First-principles data

gallium molybdenum oxide (Ga$_2$MoO$_6$) (space group P4$_2$/mnm) by DFT (r2SCAN) => electrons per atom (filled shells, O 2p) 4.8, band centre from the valence band top (filled shells, O 2p) -2.87 eV
RbNp$_2$SbS$_8$ (space group Cm) by r2SCAN+rVV10 => calculated least direct gap 0.40 eV, calculated band gap with spin-orbit coupling 0.35 eV
Zr$_2$Cr$_2$Si$_2$C (space group C2/m) by DFT (r2SCAN) => shear modulus 94.1 GPa, Young's modulus 235 GPa, Poisson ratio 0.25, density 5.83 g/cm³, hydrostatic bulk modulus 156 GPa, universal anisotropy index 0.40
ScLa$_2$Ga$_3$ intermetallic (space group P4/mmm) by DFT-PBEsol => lowest optical phonon at the zone centre (negative if imaginary) 70.06 cm⁻¹